hexagonal Ca(OH)Cl (P63mc, hexagonal), oxygen on the chlorine site (OCl) / r2SCAN with HSE06 band edges / zero-phonon transition energy for electron capture by the q = 0 defect: 4.55 eV / reorganization energy for electron capture by the q = 0 defect: 1.72 eV / luminescence peak if a centre of charge 0 captures an electron radiatively: 2.83 eV
CoNi5 (P4/mmm) / MACE-MPA-0 (machine-learned potential) / V/N: 11 Å³ per atom
orthorhombic BaThInP3 (Cmcm, orthorhombic) / HSE06 hybrid DFT / calculated smallest direct gap: 1.41 eV
MgTiN2 (P2/c) / r2SCAN meta-GGA / density: 4.25 g/cc / signed distance to the hull of all other phases (positive above): -119 meV/atom / cohesive energy of the solid: 5.56 eV atom⁻¹
tetragonal GdAg2Si2 (I4/mmm, tetragonal) / r2SCAN meta-GGA / intraband plasma frequency: 4.14 eV / √⟨v_F²⟩: 7.81 ×10⁵ m/s / λ × ρ0: 23.0 ×10⁻¹⁶ Ω m² / lowest free-carrier plasma energy: 3.85 eV / largest principal value of ωp: 4.28 eV / ρ0λ along the best axis: 22.7 ×10⁻¹⁶ Ω m²
rhombohedral CuGePS (R3m, rhombohedral), vanadium replacing copper / r2SCAN with HSE06 band edges (remark: further charges may be stable) / double donor level (+2/+1) above Ev: 0.25 eV / double donor level (+2/+1) below Ec: 0.39 eV
CuAu-ordered InAlAs2 (P-4m2), Al on In's site, in the growth that favours it most / r2SCAN+rVV10 with HSE06 band edges / defect formation energy of the 0 charge state for EF at the valence band edge: 0.00 eV
Ba2ZnS2F2 (P-4m2), at 300 K / r2SCAN meta-GGA / wavenumber below which vibrational modes carry 50% of the heat current: 49 cm⁻¹ / wavenumber below which vibrational modes carry 90% of the heat current: 135 cm⁻¹
orthorhombic Fe2Co5Si (Pbam, orthorhombic) / r2SCAN meta-GGA (remark: metallic, and in good metals electrons carry most of the heat) / B/G: 2.28 / speed of sound (longitudinal): 6.21 km/s / transverse elastic wave velocity vt: 3.27 km/s / vm: 3.66 km/s / Debye temperature TD: 490 K / minimum lattice thermal conductivity: 1.4 W m⁻¹ K⁻¹
tetragonal La8Ge5Sb (I-4, tetragonal) / r2SCAN meta-GGA / g(EF): 0.72 per eV per atom
Ti3C2 (Fddd) / r2SCAN meta-GGA / unscreened Drude ħω_p: 2.58 eV / minimum Drude plasma frequency over polarization directions: 2.25 eV / lowest volume plasmon energy Ep: 18.71 eV / percentage of solar radiation absorbed by an opaque slab: 50 % / VLT (10 nm film): 33 % / energy width ΔE of the hyperbolic window: 0.00 eV
orthorhombic Y2Cu (Pnma, orthorhombic) / r2SCAN meta-GGA / wavelength of the reflectance dip: 410 nm / minimum reflectance of the dip: 40 %
G-phase Sc6Co16Si7 / r2SCAN meta-GGA / E_AFM − EFM at the same geometry: -19.9 meV per magnetic atom / change in ferromagnetic stabilization energy per 1% increase in volume: -3.27 meV per magnetic atom / ratio of magnetic moment magnitudes, parallel to antiparallel spin order: 0.73 / volume expansion with ferromagnetically aligned spins relative to antiferromagnetically aligned spins: -1.40 %
orthorhombic BaYGa (Cmcm, orthorhombic) / r2SCAN+rVV10 / calculated bandgap: 0.0 eV
tetragonal Nb3IrPt2 (P4/mmm, tetragonal) / r2SCAN meta-GGA / minimum optical phonon frequency ω_min at the Γ point (imaginary modes negative): 72.43 cm⁻¹
rhombohedral NaRa3RuO6 (R-3c, rhombohedral) / HSE06 hybrid DFT / calculated bandgap: 2.9 eV